Simulation summary

Compound	Space group	System	Method	Computed band gap [eV]
TiZn3	P63/mmc	(0001) surface, 10.7 Å film	HSE06 hybrid DFT	0.00